Calculations on Eu3SiO5 (P63mc) with r2SCAN meta-GGA yield a total magnetization of 21.00 μB per formula unit. Calculations on Sr2AgCrO4 (#123) with DFT (PBE) (remark: not the ground state) yield a magnetic moment of 3.87 μB per formula unit.